First-principles data

r²SCAN run on Co2CeGe2 (I4/mmm) finished: net magnetic moment = 0.98 μB per formula unit
vdW-DF-cx run on NiNaTlF4 (I4mm) (remark: another spin order may be lower) finished: total spin moment per formula unit = 2.00 μB
GGA-PBEsol run on NiFe2 (P-3m1) finished: total spin moment = 5.90 μB/formula unit
r2SCAN+U run on PuCeO5 (C2/c) finished: magnetic moment = 2.00 μB per formula unit
r²SCAN run on AlInSr4 (P-1) finished: net magnetic moment per formula unit = 0.00 μB
r2SCAN+rVV10 run on AlTcSc2 (Fm-3m) finished: total spin moment = 0.00 μB/formula unit
GGA-PBE run on Sn4Cu5Ni3Ca3 (P6_3mc) finished: total spin moment = 0.00 μB per formula unit
r²SCAN run on IrPt2O6 (Pnnm) (remark: the magnetic order is undecided) finished: net magnetic moment = 0.00 μB/formula unit